Simulation summary

According to r2SCAN+rVV10 with HSE06 band edges, a Ho-for-La substitution in La4Bi2S9 [No. 62] (Wyckoff position 4c at (0.05, 0.25, 0.24), growth conditions giving the defect its lowest formation energy) has a formation energy with Fermi level at valence band top (charge +2) of -0.14 eV and a formation energy with Fermi level at valence band top (charge 0) of 0.43 eV.
At the r2SCAN with HSE06 band edges level, a Sn-on-Sr antisite in tetragonal perovskite strontium tin oxide (optimal growth conditions for forming the defect) (remark: further charges may be stable) shows a formation energy with Fermi level at valence band top (charge +2) of -3.18 eV, a formation energy with Fermi level at valence band top (charge +1) of -0.81 eV and a formation energy with Fermi level at valence band top (charge 0) of 1.26 eV.
According to r2SCAN with HSE06 band edges, an Ag vacancy in AgNb3O8 [No. 72] (in equilibrium with the host's decomposition products) (remark: further charges may be stable) has a formation energy with Fermi level at valence band top (charge -1) of 1.78 eV.
According to r2SCAN with HSE06 band edges, a H interstitial in BaZn2O3 [No. 71] (optimal growth conditions for forming the defect) has a formation energy with Fermi level at valence band top (charge +1) of -0.87 eV and a formation energy with Fermi level at valence band top (charge -1) of 4.82 eV.
According to r2SCAN with HSE06 band edges, Si on Ga's site in CuZn2GaS4 [I-42m] (in the growth that favours it most) has a formation energy with Fermi level at valence band top (charge +1) of -0.77 eV and a formation energy with Fermi level at valence band top (charge -1) of 4.26 eV.
According to r2SCAN with HSE06 band edges, a Sn-on-As antisite in AgSnO(AsO4) [No. 15] (in equilibrium with the host's decomposition products) (remark: further charges may be stable) has a formation energy with Fermi level at valence band top (charge 0) of 2.44 eV and a formation energy with Fermi level at valence band top (charge -1) of 3.68 eV.
At the r2SCAN with HSE06 band edges level, a Cl-for-O substitution in calcium dioxide (CaO2) [No. 15] (in equilibrium with the host's decomposition products) shows a formation energy with Fermi level at valence band top (charge +1) of 1.51 eV, a formation energy with Fermi level at valence band top (charge 0) of 2.92 eV and a formation energy with Fermi level at valence band top (charge -1) of 4.80 eV.
At the r2SCAN+rVV10 with HSE06 band edges level, a Ga-on-Te antisite in GaTeCl [No. 58] (optimal growth conditions for forming the defect) (remark: further charges may be stable; From another starting structure this defect rearranged the whole cell, so a lower form exists, its energies are upper limits, and its levels may be wrong) shows a formation energy with Fermi level at valence band top (charge -3) of 9.52 eV.
At the r2SCAN with HSE06 band edges level, Al on Mg's site in spinel MgSc2Se4 [Fd-3m] (in the growth that favours it most) shows a formation energy with Fermi level at valence band top (charge +1) of -1.40 eV and a formation energy with Fermi level at valence band top (charge 0) of 0.59 eV.
According to r2SCAN+rVV10 with HSE06 band edges, Sc on Sr's site in Sr3ScP3 [P21/c] (site 4e at 0.31 0.74 0.79, in the growth that favours it most) (remark: further charges may be stable) has a formation energy with Fermi level at valence band top (charge +1) of -0.54 eV and a formation energy with Fermi level at valence band top (charge 0) of 1.30 eV.
At the r2SCAN with HSE06 band edges level, a F-for-O substitution in BaIn2O4 [No. 11] (Wyckoff position 2e (0.04, 0.25, 0.69), at the chemical potential limit most favorable to the defect) shows a formation energy with Fermi level at valence band top (charge +1) of -2.01 eV, a formation energy with Fermi level at valence band top (charge 0) of 1.66 eV and a formation energy with Fermi level at valence band top (charge -1) of 5.38 eV.
According to r2SCAN with HSE06 band edges, a H interstitial in weberite-type Y3TaO7 [No. 20] (optimal growth conditions for forming the defect) has a formation energy with Fermi level at valence band top (charge +1) of -1.81 eV and a formation energy with Fermi level at valence band top (charge -1) of 4.59 eV.